First-principles data

With r²SCAN with HSE06 band edges, we obtain for the Ni(Nb) defect in monoclinic indium niobate (InNbO4) (C2/m, No. 12) (remark: further charges may be stable) an E(2+/3+) - E_VBM of 0.33 eV, an E_CBM - E(2+/3+) of 4.73 eV, an E(2-/-) - E_VBM of 2.16 eV and an E_CBM - E(2-/-) of 2.89 eV.
Calculations on tetragonal AlNi2Mg (P4/mmm, No. 123) with PBEsol yield a volume per atom of 12.7 Å3/atom.
With LDA, we obtain for Zr6NiBi2 (P-62m) a volume per atom of 21.0 Å3/atom.
With r²SCAN shifted to the HSE06 gap, we obtain for monoclinic ScLiNa2F6 (P2_1/c, No. 14) a refractive index extrapolated to infinite wavelength of 1.42, an ε∞ of 2.01, an index of refraction at 589 nm of 1.42, a static electronic birefringence of 0.005, a birefringence Δn at 589 nm of 0.005 and an Abbe number Vd of 92.